## Al2HfRu (#216)
DFT-PBEsol results
volume of the unit cell: 248.8 Å³
number of atoms in the cell: 16

## MoNbW5 (#42)
PET-OMat-S (machine-learned potential) results
volume of the unit cell (28 atoms): 458.5 Å³
volume per atom: 16.37 Å³

## NbO8Ti3 (#10)
DFT-PBEsol results
volume of the unit cell: 127.7 Å³
number of formula units Z: 1

## layered caesium antimony iodide
SCAN results
volume of the unit cell: 651.8 Å³
number of atoms in the cell: 14
volume per atom: 46.56 Å³